DFT results

NaO3 (space group P21) | r2SCAN meta-GGA | mean distance from the Na site to its 10 nearest neighbours: 2.636 Å